Computed values

Nb_Hf in orthorhombic Hf2PbBaO6 (#38) (1/6 substitution) was studied in GGA-PBEsol, where its calculated widest gap near the Fermi level equals 3.054 eV and its calculated gap between filled and empty levels equals 0.000 eV.
Within HISS, trigonal Zn8S5SeTe2 (#156) is found to have a calculated widest gap near the Fermi level of 1.613 eV and a calculated gap between filled and empty levels of 1.613 eV.
Neutral V_Na in rhombohedral BiNa2Cs (#166) (periodic cell with 32 atoms) was studied in r2SCAN meta-GGA (remark: doubtful: the moment doesn't fit the electron count, so bands are partly filled on this k-mesh), where its calculated widest gap near the Fermi level equals 0.267 eV and its calculated gap between filled and empty levels equals 0.000 eV.
Within r2SCAN+SOC, In_Zn in orthorhombic Zn2CdMgTe4 (#38) (1/8 substitution) is found to have a calculated widest gap near the Fermi level of 1.035 eV and a calculated gap between filled and empty levels of 0.000 eV.